Computed values

Formula	Space group	System	Functional	Remark	Result
CaMg2Sb2	P-3m1	at 2 GPa	DFT (PBEsol)	-	bulk modulus K 51 GPa
zinc-blende AlSb(110)/chalcopyrite ZnSnSb2(110) junction	-	-	r2SCAN+rVV10 with HSE06 band edges	not checked against measurements	valence-band edge of AlSb above that of ZnSnSb2 -0.58 eV; conduction-band edge of AlSb above that of ZnSnSb2 0.61 eV
lanthanum vanadium oxide La11V4O26	P-1, No. 2	-	r2SCAN+U	-	elastic tensor component C11 169 GPa; elastic tensor component C12 74.1 GPa; elastic tensor component C13 62.9 GPa; elastic tensor component C22 154 GPa; elastic tensor component C23 69.7 GPa; elastic tensor component C33 127 GPa
zirconium cobalt sulfide Zr2CoS4	Cm, No. 8	(0 1 0) facet, 7.2 Å slab	HSE06 hybrid DFT	-	valence band maximum below the vacuum level 4.72 eV